Calculated properties

Compound	Symmetry	Case	Method	Cleavage energy E_cl [J/m^2]
Sn2S3Se	Pm	freestanding sheet, number of layers: 1	PBE+D3(BJ)	0.3